DFT results

1. Y$_{2}$RePt$_{3}$Si$_{4}$ [P$\bar{4}$m2, tetragonal], +4.5% (001) biaxial strain: DFT (PBEsol) theoretical band gap E$_{g}$ 0.00 eV
2. Mg$_{5}$RhPt$_{4}$ [P4/mmm, tetragonal]: r2SCAN meta-GGA (remark: elastically unstable) calculated density 10.9 g/cm3
3. BaSn$_{5}$Te$_{6}$ [C2/m, monoclinic]: r2SCAN+rVV10 shifted to the HSE06 gap refractive index at 29° from [001] at a wavelength of 589 nm 4.14, refractive index for 589 nm light polarised at an angle of 49° to the a-axis 5.62, refractive index along the b axis at 589 nm 5.62
4. GaGeI3 [Cmcm]: r2SCAN+rVV10 first-neighbor distance r(Ge–I) 2.98 angstrom, first-neighbor distance r(Ga–I) 3.20 angstrom
5. Ti$_{6}$Fe$_{5}$Rh [Cmmm, orthorhombic]: r2SCAN meta-GGA resistivity × MFP, worst axis 16.2 ×10⁻¹⁶ Ω m², degree of spin polarization of the current 52 %
6. Si$_{2}$Te [Cmcm, orthorhombic]: r2SCAN+rVV10 average phonon frequency ⟨ω⟩ 248 cm⁻¹, Debye temperature from the mean phonon frequency 477 K, maximum phonon gap width Δω$_{max}$ 0 cm⁻¹, zero-point energy 46.2 meV atom⁻¹, isochoric specific heat capacity (298 K) 0.350 kJ/(kg K)
7. CsK$_{2}$InBr$_{6}$ [R3, rhombohedral]: r2SCAN+rVV10 mean Bader effective charge Q$_{B}$ of Cs 0.85 e, mean Bader effective charge Q$_{B}$ of K 0.85 e, mean Bader effective charge Q$_{B}$ of In 1.56 e, mean Bader effective charge Q$_{B}$ of Br -0.69 e
8. C$_{12}$H$_{21}$ClO$_{3}$Sn$_{2}$ [P$\bar{1}$, triclinic]: r2SCAN+rVV10 Sn 5s PDOS per atom integrated over occupied states 1.0, normalized first moment of the occupied Sn 5s projected density of states about the VBM -6.07 eV, Sn 5p PDOS per atom integrated over occupied states 1.3, normalized first moment of the occupied Sn 5p projected density of states about the VBM -3.38 eV, H 1s PDOS per atom integrated over occupied states 0.7, normalized first moment of the occupied H 1s projected density of states about the VBM -5.28 eV